Q: What does r2SCAN give for monoclinic Sc<sub>2</sub>HfZn<sub>8</sub> (C2/m)?
A: The CIELAB lightness L* is 79, the CIE 1976 a* coordinate is 0.00, the b* value is 2 and the colour coordinate C* (CIELAB) is 2.

Task: estimate the r2SCAN result for tetragonal Sr<sub>2</sub>Rh<sub>3</sub>PdAs<sub>4</sub> (P-4m2).
Answer: CIELAB lightness L* 74, CIE 1976 a* coordinate -2, b* value 10 and colour coordinate C* (CIELAB) 11

Task: estimate the r2SCAN result for orthorhombic Zn<sub>3</sub>Al<sub>13</sub> (Amm2).
Answer: CIELAB lightness L* 95, CIE 1976 a* coordinate -1, b* value -1 and colour coordinate C* (CIELAB) 2

Task: estimate the r2SCAN result for LaNi2Zn4 (P42/mnm).
Answer: CIELAB lightness L* 81, CIE 1976 a* coordinate 2, b* value 2 and colour coordinate C* (CIELAB) 3

Task: estimate the r2SCAN result for NbIrAuZn (P4mm).
Answer: CIELAB lightness L* 80, CIE 1976 a* coordinate -3, b* value 3 and colour coordinate C* (CIELAB) 4

Q: What does r2SCAN give for tetragonal YIrPdGe<sub>2</sub> (I-4m2)?
A: The CIELAB lightness L* is 76, the CIE 1976 a* coordinate is -3, the b* value is 8 and the colour coordinate C* (CIELAB) is 9.

Task: estimate the r2SCAN result for RhCu2 (P-3m1).
Answer: CIELAB lightness L* 86, CIE 1976 a* coordinate 0.00, b* value 4 and colour coordinate C* (CIELAB) 4

Task: estimate the r2SCAN result for Ru3P2 (P-3m1).
Answer: CIELAB lightness L* 74, CIE 1976 a* coordinate -2, b* value -1 and colour coordinate C* (CIELAB) 2